DFT results

When Nb4Mn4Ru4Al3Ga in P-43m is calculated with MACE-MPA-0 (machine-learned potential), the polycrystalline shear wave velocity is 3.545 km s⁻¹ and the Debye temperature from elastic constants is 483.1 K.